r2SCAN+rVV10 run on triclinic C18H15Cl6NO5 (space group P1) finished: elastic constant (C45) = 4.1 GPa, elastic constant (C46) = -0.9 GPa, elastic constant (C56) = -1.8 GPa
DFT-r2SCAN run on orthorhombic LiMg3(PO4)(P2O7) (space group Pnma) finished: elastic constant (C44) = 52.2 GPa, elastic constant (C55) = 55.8 GPa, elastic constant (C66) = 66.0 GPa
r2SCAN+U run on triclinic CaTi11O20 (calcium titanium oxide) (space group P-1) finished: elastic constant (C24) = 4.8 GPa, elastic constant (C25) = -0.7 GPa, elastic constant (C26) = 5.0 GPa, elastic constant (C34) = 6.2 GPa, elastic constant (C35) = -6.3 GPa, elastic constant (C36) = 4.1 GPa
DFT-r2SCAN run on tetragonal Sr-Ag-Zn compound SrAg6Zn2 (space group P4/mmm) finished: elastic constant (C11) = 94.3 GPa, elastic constant (C12) = 48.5 GPa, elastic constant (C13) = 69.6 GPa, elastic constant (C33) = 101 GPa, elastic constant (C44) = 41.3 GPa, elastic constant (C66) = 23.3 GPa